Computed values

compound  space group  case  functional  result
RhBaSi  P4/nmm, no. 129  -  DFT-r2SCAN  bulk modulus B 33 GPa
FePtCo2Mn8  Pm  -  DFT-HSE06  average DOS within approximately ±0.4 eV of the Fermi level 0.313 states/eV per atom; degree of spin polarisation around EF -23.79 %; maximum local spin moment 3.715 Bohr magnetons
AlGaAu2La  I-4m2, no. 119  -  DFT-r2SCAN  unscreened free-carrier plasma energy ħω_p 5.30 eV; smallest eigenvalue of the unscreened plasma frequency tensor 4.25 eV; lowest plasmon energy 13.20 eV; plasmonic quality factor −ε1/ε2 at 633 nm 0.29; solar absorptance of an opaque sample 38 %; T_lum (film thickness 10 nm) 27 %
Ni(C2H8N2)(C2O4)  C2/m, no. 12  -  r2SCAN+rVV10 and HSE06  frequency of the strongest IR mode 1643 cm⁻¹; highest infrared intensity among the vibrational modes 1890 km/mol; infrared intensity sum 5413 km/mol; maximum polar LO phonon wavenumber 3482 cm⁻¹
Zr2SeTe3  -  two-dimensional structure  HSE12  ionization potential (IP) 5.22 eV
Mn3Nb3Ge2Si  P-62m, no. 189  -  DFT-r2SCAN  largest local spin moment inside an integration sphere 3.18 Bohr magnetons
CaScPt2  P4/mmm  -  DFT-r2SCAN  stiffness matrix element C11 141 GPa; stiffness matrix element C12 86.5 GPa; stiffness matrix element C13 73.8 GPa; stiffness matrix element C33 157 GPa; stiffness matrix element C44 42.8 GPa; stiffness matrix element C66 47.5 GPa
Ba8Cu3Au3Zn2  Fmm2  Fmm2 order with 100% unlike pairs  DFT-PBEsol  average volume per atom 32.0 Å³/atom
clinopyroxene ZnSiO3  -  N(O), 8f position, fractional coordinates 0.14, 0.47, 0.47, synthesis conditions most favouring the defect  r2SCAN with HSE06 band edges  charge-state +1 formation energy (EF at the VB maximum) 1.51 eV; charge-state 0 formation energy (EF at the VB maximum) 2.65 eV; charge-state -1 formation energy (EF at the VB maximum) 5.01 eV
In5Sr  P6/mmm, no. 191  strained +3.38% in shear between [11-20] and [0001]  PET-MAD-S 1.6 (machine-learned potential)  wavenumber of the lowest-lying optical phonon at the Brillouin zone centre (negative if imaginary) 45.96 cm⁻¹
SbAs3Se6  P2_1/m, no. 11  p-type carriers  HSE06 + SOC  thermopower S with 1e+18 carriers/cm³ at 600 K 622 μV/K; thermopower S with 1e+19 carriers/cm³ at 600 K 425 μV/K; thermopower S with 1e+20 carriers/cm³ at 600 K 230 μV/K; thermopower S with 1e+21 carriers/cm³ at 600 K 62 μV/K
Cs2NaAu3C6N6  P6_3/mmc, no. 194  -  DFT-r2SCAN  avg. on-site spring constant k of Cs 22 N/m; avg. on-site spring constant k of Na 50 N/m; avg. on-site spring constant k of Au 202 N/m; avg. on-site spring constant k of C 731 N/m; avg. on-site spring constant k of N 629 N/m